{"compound": "2H-SiC", "space_group": "P63mc", "method": "GFN1-xTB (tight binding)", "unit cell volume (Z = 2) [Å³]": 45.27}
{"compound": "face-centered cubic Au", "method": "PET-OMAD-S (machine-learned potential)", "unit-cell volume [Å³]": 67.75, "number of atoms in the cell": 4}
{"compound": "AsBi4GaIn4", "space_group": "R3m", "method": "PBEsol", "conventional cell volume (hexagonal axes) [Å³]": 1040, "number of formula units Z": 3, "volume per atom [Å³]": 34.65}
{"compound": "Cr2OSe4Si", "space_group": "P3m1", "method": "r2SCAN+rVV10", "unit cell volume [Å³]": 1693, "number of atoms in the cell": 80, "volume per atom [Å³]": 21.16}
{"compound": "Al2Au3La", "space_group": "P6/mmm", "method": "vdW-DF-cx", "volume of the unit cell [Å³]": 120.3, "number of formula units Z": 1}
{"compound": "Sm2Ho3Si4", "space_group": "P21/c", "method": "r2SCAN", "volume of the conventional unit cell (18 atoms) [Å³]": 422.1}
{"compound": "Cu2PtTi", "space_group": "P4/mmm", "method": "PBEsol", "conventional cell volume [Å³]": 53.77, "number of formula units Z": 1}
{"compound": "Be5Cd3Se4Te4", "space_group": "R3m", "method": "PBEsol", "cell volume V (hexagonal axes, 48 atoms) [Å³]": 1132}
{"compound": "MnCH3PO3·H2O", "space_group": "Pnma", "method": "r2SCAN+rVV10", "cell volume (48 atoms) [Å³]": 472.8}
{"compound": "Mg2Pt2Zn", "space_group": "Immm", "method": "r2SCAN", "unit cell volume [Å³]": 170.2, "number of atoms in the cell": 10}
{"compound": "Al5Ni2Ru3", "space_group": "P2/m", "method": "PBEsol", "conventional cell volume (Z = 1) [Å³]": 126.5, "volume per atom [Å³]": 12.65}
{"compound": "Ge2Mo3Si4", "space_group": "I4/mmm", "method": "PBEsol", "unit-cell volume (Z = 2) [Å³]": 248.0}
{"compound": "I3LiNi", "space_group": "R3c", "method": "r2SCAN", "volume of the unit cell (hexagonal axes) [Å³]": 850.8, "number of atoms in the cell": 30}
{"compound": "Ba2MgSe6SrZn2", "space_group": "C2/m", "method": "r2SCAN", "cell volume V (Z = 2) [Å³]": 668.5}
{"compound": "CsNdO2", "space_group": "P6_3/mmc", "method": "HSEsol", "unit cell volume [Å³]": 156.2, "number of formula units Z": 2, "volume per atom [Å³]": 19.53}
{"compound": "CGe3", "space_group": "P-4m2", "method": "r2SCAN", "unit cell volume (4 atoms) [Å³]": 67.81, "volume per atom [Å³]": 16.95}
{"compound": "WC-type VN", "space_group": "P-6m2", "method": "LAK", "unit cell volume (2 atoms) [Å³]": 17.49}
{"compound": "Ca2Fe2O5", "space_group": "Pnma", "method": "r2SCAN+rVV10", "cell volume V [Å³]": 439.9, "number of formula units Z": 4, "volume per atom [Å³]": 12.22}
{"compound": "Mg2Cd3SeTe4", "space_group": "R3m", "method": "r2SCAN+rVV10", "unit cell volume (hexagonal axes) [Å³]": 982.0, "number of atoms in the cell": 30}
{"compound": "Ag3Cl8Ru", "space_group": "R-3m", "method": "r2SCAN+rVV10", "cell volume (hexagonal axes) [Å³]": 845.3, "number of atoms in the cell": 36}
{"compound": "AsPdS4V2", "space_group": "P-3m1", "method": "PBEsol", "volume of the conventional unit cell (Z = 1) [Å³]": 127.7, "volume per atom [Å³]": 15.96}
{"compound": "BaSSe", "space_group": "Cc", "method": "PBE", "cell volume V (Z = 4) [Å³]": 384.0, "volume per atom [Å³]": 32.00}
{"compound": "BiNa3O4", "space_group": "C2/c", "method": "PBE", "unit cell volume [Å³]": 434.2, "number of formula units Z": 4}
{"compound": "C2Ca-III", "space_group": "C2/m", "method": "HSE06", "volume of the unit cell [Å³]": 195.5, "number of formula units Z": 4, "volume per atom [Å³]": 16.29}
{"compound": "In4Se3", "space_group": "Pnnm", "method": "PBE", "volume of the unit cell (28 atoms) [Å³]": 822.4}
{"compound": "fluorite TiO2", "space_group": "Fm-3m", "method": "PW91", "volume of the conventional unit cell [Å³]": 112.8, "number of atoms in the cell": 12}
{"compound": "ordered Cd0.8Zn0.2Se0.8Te0.2", "space_group": "R3m", "method": "PBE", "cell volume (hexagonal axes, 30 atoms) [Å³]": 893.0}
{"compound": "CsCuS2", "space_group": "Cmcm", "method": "PBEsol", "unit-cell volume [Å³]": 542.9, "number of formula units Z": 4}
{"compound": "Co6IrPd", "space_group": "Fm-3m", "method": "r2SCAN", "cell volume V [Å³]": 385.6, "number of formula units Z": 4, "volume per atom [Å³]": 12.05}
{"compound": "MnSiV6", "space_group": "Pm-3", "method": "r2SCAN", "conventional cell volume (Z = 1) [Å³]": 102.6}
{"compound": "Cl6MoZn", "space_group": "R-3", "method": "PBEsol", "unit cell volume (hexagonal axes, 24 atoms) [Å³]": 512.6}
{"compound": "B1 AlN", "method": "LAK", "cell volume V (8 atoms) [Å³]": 65.88}